{"compound": "NaSn₂", "space_group": "P6/mmm", "method": "r2SCAN meta-GGA", "ratio of the second-greatest to the greatest of the three principal plasma energies": 0.49}
{"compound": "NaHg", "space_group": "Pm3̄m", "method": "r2SCAN meta-GGA", "ratio of the second-greatest to the greatest of the three principal plasma energies": 1}